{"compound": "orthorhombic BaCaFeCu3As4", "space_group": "#65", "method": "r²SCAN", "conventional cell volume (40 atoms) [Å³]": 780.0}
{"compound": "trigonal Mg3ZnSeTe3", "space_group": "#156", "method": "PET-OMat-S (machine-learned potential)", "conventional cell volume (8 atoms) [Å³]": 250.6, "volume per atom [Å³]": 31.32}